Computed values

Within DFT-PBEsol, Na3Cs3P2 (R-3m) is found to have a cell volume V (hexagonal axes) of 887.7 Å³ and a number of formula units Z of 3. HgRb2S2 (Pbcm) was studied in r2SCAN+rVV10, where its cell volume V equals 664.6 Å³ and its number of atoms in the cell equals 20. NaSrP (R-3m) was studied in SOGGA, where its cell volume V (hexagonal axes) equals 522.8 Å³ and its number of formula units Z equals 6. Within PET-OMat-S (machine-learned potential), Zn2CdMg2O5 (R3m) is found to have a cell volume V (hexagonal axes) of 395.2 Å³ and a number of atoms in the cell of 30. Within PET-OMAD-S (machine-learned potential), AlB2 (P6/mmm) is found to have a cell volume V of 25.37 Å³ and a number of atoms in the cell of 3. ordered TlCl0.5I0.5 (R-3m) was studied in RPBE, where its cell volume V (hexagonal axes, 12 atoms) equals 524.0 Å³. Ir5NiY6 (Cmmm) was studied in DFT-r2SCAN, where its cell volume V equals 476.4 Å³, its number of atoms in the cell equals 24 and its volume per atom equals 19.85 Å³. Within DFT-r2SCAN, TiTaSi (P4/mbm) is found to have a cell volume V of 188.0 Å³ and a number of atoms in the cell of 12.